r²SCAN+rVV10 gives GeO4Pt (C2/m) a single-layer ionization energy (IE) of 7.96 eV, a single-layer electron affinity of 5.47 eV, a monolayer thickness between outermost atomic centers of 1.93 Å, a layer strain upon isolation from the bulk of -0.2 %, a bulk interlayer spacing of 4.34 Å and a shortest distance between atoms in adjacent layers of 2.95 Å.

r²SCAN+rVV10 predicts that BaCl6Sn2 (C2/m) has a single-layer ionization energy (IE) of 6.32 eV, a single-layer electron affinity of 2.25 eV, a monolayer thickness between outermost atomic centers of 6.10 Å, a bulk interlayer spacing of 8.91 Å and a shortest distance between atoms in adjacent layers of 3.17 Å.

r²SCAN+rVV10 gives O7Sn2Ti2Zn (C2/c) a single-layer ionization energy (IE) of 6.44 eV, a single-layer electron affinity of 2.48 eV, a monolayer thickness between outermost atomic centers of 5.12 Å, a bulk interlayer spacing of 5.05 Å and a shortest distance between atoms in adjacent layers of 3.00 Å.

r²SCAN+rVV10 gives F2O2W (Pmc2_1) (remark: The exfoliation energy lies outside the usual range, so it may be wrong) a single-layer ionization energy (IE) of 9.13 eV, a single-layer electron affinity of 6.28 eV, a monolayer thickness between outermost atomic centers of 3.61 Å, a layer strain upon isolation from the bulk of 0.0 %, a bulk interlayer spacing of 6.46 Å and a shortest distance between atoms in adjacent layers of 2.84 Å.

r²SCAN+rVV10 predicts that Cu2S4W (P-42m) has a single-layer ionization energy (IE) of 5.87 eV, a single-layer electron affinity of 4.10 eV, a monolayer thickness between outermost atomic centers of 2.58 Å, a layer strain upon isolation from the bulk of 0.0 %, a bulk interlayer spacing of 5.19 Å and a shortest distance between atoms in adjacent layers of 3.67 Å.

r²SCAN+rVV10 predicts that Cu2Te4W (P-42m) has a single-layer ionization energy (IE) of 4.76 eV, a single-layer electron affinity of 3.97 eV, a monolayer thickness between outermost atomic centers of 3.12 Å, a layer strain upon isolation from the bulk of 0.2 %, a bulk interlayer spacing of 6.03 Å and a shortest distance between atoms in adjacent layers of 4.06 Å.